DFT results

crystal	space group	theory	result
Hf4NbCN4	R3m	MACE-MPA-0 (machine-learned potential)	unit-cell volume (hexagonal axes) 349.8 Å³; number of atoms in the cell 30; volume per atom 11.66 Å³
Mg24HgZn7O32	P4/mmm	DFT-r2SCAN	unit cell volume (Z = 1) 613.8 Å³; volume per atom 9.590 Å³